Calculated properties

With Boltzmann equation in PET-MAD, on a structure that the potential relaxed and DFT didn't, we obtain for cubic Hf4BN3 (Pm-3m) (temperature: 300) a phonon ⟨Γ/ω⟩ at 300 K (MLIP, BTE) of 0.28 %, a coherence fraction κC/κL at 300 K (MLIP, BTE) of 1.25 %, a proportion of heat-carrying phonon scattering due to 4-phonon interactions at 300 K (Peierls-Boltzmann equation, machine-learning force field) of 37.3 % and a MLIP-BTE mean free path Λ50 at 50% thermal conductivity accumulation at 300 K of 68.3 nm. With Boltzmann equation in PET-MAD, on a structure that the potential relaxed and DFT didn't, we obtain for Ag2Ba3Ge2Te8 (I-42d) (temperature: 300) a phonon ⟨Γ/ω⟩ at 300 K (MLIP, BTE) of 18.55 %. With Boltzmann equation in PET-MAD, on a structure that the potential relaxed and DFT didn't, we obtain for CdZn2As2 (I41/acd) (temperature: 300) a phonon ⟨Γ/ω⟩ at 300 K (MLIP, BTE) of 17.94 %. Calculations on rhombohedral Tl2PbTe2 (R-3m) (temperature: 300) with Boltzmann equation in PET-MAD, on a structure that the potential relaxed and DFT didn't yield a phonon ⟨Γ/ω⟩ at 300 K (MLIP, BTE) of 7.90 %.